r2SCAN meta-GGA run on Sr₄IrSn₈ in Pmm2, No. 25 finished: distance between the nearest iridium and tin atoms = 2.61 Å, nearest-neighbour Sn–Sn distance = 2.96 Å, distance between the nearest strontium and tin atoms = 3.35 Å
r2SCAN with HSE06's shift run on amorphous Al59Si41 oxynitride with 27% N (remark: a learned potential made the glass) finished: calculated E_Tauc = 5.334 eV, index of refraction (n) for 633 nm light = 1.742